When K5Pb2S5 (C2/m, #12) is calculated with r2SCAN+rVV10, the Pb 6s projected DOS at the Fermi level (states/eV per Pb atom) is 0.26, the Pb 6p projected DOS at the Fermi level (states/eV per Pb atom) is 0.019 and the S 3p projected DOS at the Fermi level (states/eV per S atom) is 0.33.
We ran r2SCAN meta-GGA on HfPdPt (I4mm, #107) and found that its Hf 5d projected DOS at the Fermi level (states/eV per Hf atom) is 0.84, its Pd 4d projected DOS at the Fermi level (states/eV per Pd atom) is 0.13 and its Pt 5d projected DOS at the Fermi level (states/eV per Pt atom) is 0.18.
When BaIn2Mg2 (P4/nmm, #129) is calculated with r2SCAN meta-GGA, the Ba 5d projected DOS at the Fermi level (states/eV per Ba atom) is 0.70, the In 5s projected DOS at the Fermi level (states/eV per In atom) is 0.045 and the In 5p projected DOS at the Fermi level (states/eV per In atom) is 0.82.
When Na2Sr2Zn (I4/mmm) is calculated with r2SCAN meta-GGA, the Sr 4d projected DOS at the Fermi level (states/eV per Sr atom) is 0.57 and the Zn 3d projected DOS at the Fermi level (states/eV per Zn atom) is 0.005.
We ran r2SCAN+U on FeO12Ru2Sr6 (C2/m, #12) and found that its Sr 4d projected DOS at the Fermi level (states/eV per Sr atom) is 0.047, its Fe 3d projected DOS at the Fermi level (states/eV per Fe atom) is 0.096, its Ru 4d projected DOS at the Fermi level (states/eV per Ru atom) is 1.59 and its O 2p projected DOS at the Fermi level (states/eV per O atom) is 0.13.
We ran r2SCAN meta-GGA on Nb3Pt2Ru (Pmma, #51) and found that its Nb 4d projected DOS at the Fermi level (states/eV per Nb atom) is 0.92, its Ru 4d projected DOS at the Fermi level (states/eV per Ru atom) is 0.61 and its Pt 5d projected DOS at the Fermi level (states/eV per Pt atom) is 0.27.
When In5Rh2Y (Immm, #71) is calculated with r2SCAN meta-GGA, the Y 4d projected DOS at the Fermi level (states/eV per Y atom) is 0.40, the Rh 4d projected DOS at the Fermi level (states/eV per Rh atom) is 0.43, the In 5s projected DOS at the Fermi level (states/eV per In atom) is 0.036 and the In 5p projected DOS at the Fermi level (states/eV per In atom) is 0.27.
We ran r2SCAN meta-GGA on Ag6Ca12Sr (Im-3, #204) and found that its Sr 4d projected DOS at the Fermi level (states/eV per Sr atom) is 0.92, its Ca 3d projected DOS at the Fermi level (states/eV per Ca atom) is 0.49 and its Ag 4d projected DOS at the Fermi level (states/eV per Ag atom) is 0.022.
When AgAuLa (Pmma, #51) is calculated with r2SCAN meta-GGA, the La 5d projected DOS at the Fermi level (states/eV per La atom) is 1.32, the La 4f projected DOS at the Fermi level (states/eV per La atom) is 0.16, the Ag 4d projected DOS at the Fermi level (states/eV per Ag atom) is 0.038 and the Au 5d projected DOS at the Fermi level (states/eV per Au atom) is 0.061.
We ran r2SCAN meta-GGA on La2CuPuS5 (Cmc21) and found that its La 5d projected DOS at the Fermi level (states/eV per La atom) is 0.007, its La 4f projected DOS at the Fermi level (states/eV per La atom) is 0.002, its Cu 3d projected DOS at the Fermi level (states/eV per Cu atom) is 0.024, its Pu 6d projected DOS at the Fermi level (states/eV per Pu atom) is 0.007, its Pu 5f projected DOS at the Fermi level (states/eV per Pu atom) is 0.21 and its S 3p projected DOS at the Fermi level (states/eV per S atom) is 0.011.
We ran r2SCAN meta-GGA on IrPd5Ti2 (Pbam, #55) and found that its Ti 3d projected DOS at the Fermi level (states/eV per Ti atom) is 0.27, its Ir 5d projected DOS at the Fermi level (states/eV per Ir atom) is 0.76 and its Pd 4d projected DOS at the Fermi level (states/eV per Pd atom) is 0.35.
When Ag2Se4Te3 (C2/c, #15) is calculated with r2SCAN+rVV10, the Ag 4d projected DOS at the Fermi level (states/eV per Ag atom) is 0.10, the Te 5s projected DOS at the Fermi level (states/eV per Te atom) is 0.014, the Te 5p projected DOS at the Fermi level (states/eV per Te atom) is 0.51 and the Se 4p projected DOS at the Fermi level (states/eV per Se atom) is 0.31.
We ran r2SCAN meta-GGA on BaCaF5 (Pmmm, #47) and found that its Ba 5d projected DOS at the Fermi level (states/eV per Ba atom) is 0.025, its Ca 3d projected DOS at the Fermi level (states/eV per Ca atom) is 0.015 and its F 2p projected DOS at the Fermi level (states/eV per F atom) is 0.77.
We ran r2SCAN meta-GGA on ordered Rh2As0.8P0.2 (R-3m, #166) and found that its Rh 4d projected DOS at the Fermi level (states/eV per Rh atom) is 0.39, its As 4s projected DOS at the Fermi level (states/eV per As atom) is 0.035, its As 4p projected DOS at the Fermi level (states/eV per As atom) is 0.14 and its P 3p projected DOS at the Fermi level (states/eV per P atom) is 0.14.
We ran r2SCAN meta-GGA on Mg3Ni2Si4 (C2/m, #12) and found that its Ni 3d projected DOS at the Fermi level (states/eV per Ni atom) is 0.45 and its Si 3p projected DOS at the Fermi level (states/eV per Si atom) is 0.44.
We ran r2SCAN meta-GGA on BHf2Te (R-3m, #166) and found that its Hf 5d projected DOS at the Fermi level (states/eV per Hf atom) is 0.57, its B 2p projected DOS at the Fermi level (states/eV per B atom) is 0.15, its Te 5s projected DOS at the Fermi level (states/eV per Te atom) is 0.008 and its Te 5p projected DOS at the Fermi level (states/eV per Te atom) is 0.17.